With r2SCAN+rVV10, we obtain for trigonal LaCaNaN₂ (P3m1) a cell volume V of 84.30 Å³ and a number of atoms in the cell of 5.

Calculations on tetragonal AlLi₂PTe (P4/mmm) with DFT (PBEsol) yield a cell volume V of 95.75 Å³ and a number of formula units Z of 1.

Calculations on monoclinic BiAcK₂Te₄ (P2/m) with r2SCAN meta-GGA yield a cell volume V (Z = 1) of 317.1 Å³.

With r2SCAN+SOC, we obtain for tetragonal NbHfN (P4/nmm) a cell volume V (6 atoms) of 84.26 Å³ and a volume per atom of 14.04 Å³.